Computed values

Compound, Space group, Functional, Result
Sr2MnFeO6, "Fm-3m, No. 225", r²SCAN, conventional cell volume (Z = 4) 446.8 Å³; volume per atom 11.17 Å³
B7P2Bi3Sb2, R3m, PBEsol, conventional cell volume (hexagonal axes) 712.3 Å³; number of formula units Z 3
W2MoMn5B2, "P4/mbm, No. 127", r²SCAN, conventional cell volume (Z = 2) 229.6 Å³
Na2HfSe3, C2/m, HSE06, conventional cell volume 572.9 Å³; number of atoms in the cell 24
TiMoPd, "P4/nmm, No. 129", r²SCAN+SOC, conventional cell volume 92.78 Å³; number of formula units Z 2
Ca2HFBr2, P-4m2, r²SCAN, conventional cell volume (6 atoms) 122.8 Å³
Ga2Al3P2As3, Imm2, PBE, conventional cell volume 449.3 Å³; number of formula units Z 2
Cd2Pb3S2Te3, "R3m, No. 160", LDA, "conventional cell volume (hexagonal axes, 30 atoms) 1027 Å³"
FePtPdNi5, "P4/mmm, No. 123", EAM (force field), conventional cell volume 94.57 Å³; number of atoms in the cell 8
cubic BaTiO3, Pm-3m, PBEsol, conventional cell volume (5 atoms) 62.67 Å³; volume per atom 12.53 Å³
PdAg2Sn4, R-3m, SevenNet-0 (machine-learned potential), conventional cell volume (hexagonal axes) 505.5 Å³; number of atoms in the cell 21; volume per atom 24.07 Å³
NiSe, "P42/mmc, No. 131", PBE, conventional cell volume (Z = 2) 77.56 Å³; volume per atom 19.39 Å³
AuCu2, "P-3m1, No. 164", LDA, conventional cell volume (3 atoms) 39.74 Å³
WNi2Ga, "P4/mmm, No. 123", PBEsol, conventional cell volume (Z = 1) 49.48 Å³
ordered Ge0.75Si0.25, "P-3m1, No. 164", r²SCAN, conventional cell volume 176.8 Å³; number of atoms in the cell 8
Hf4SbTe3, P-6m2, LDA, conventional cell volume 178.4 Å³; number of atoms in the cell 8
CsK3Au2Sb2, "Pm, No. 6", r²SCAN, conventional cell volume 290.3 Å³; number of formula units Z 1
gudmundite (FeSbS), -, SevenNet-l3i5 (machine-learned potential), conventional cell volume (Z = 4) 200.2 Å³
Sr3LaScN4, P21/c, r²SCAN, conventional cell volume (Z = 4) 708.1 Å³
Ba2SrB2O6, "R-3m, No. 166", PET-OMAD-S (machine-learned potential), conventional cell volume (hexagonal axes) 485.6 Å³; number of atoms in the cell 33
IrPb2, "Fm-3m, No. 225", LDA, conventional cell volume 282.3 Å³; number of atoms in the cell 12
NiBi6Br, Cm, r²SCAN+rVV10, conventional cell volume 1003 Å³; number of atoms in the cell 32
Hf4Pt3Au, "Pm, No. 6", HISS, conventional cell volume (8 atoms) 150.8 Å³
RaPH, R3m, TM, "conventional cell volume (hexagonal axes, 9 atoms) 236.2 Å³"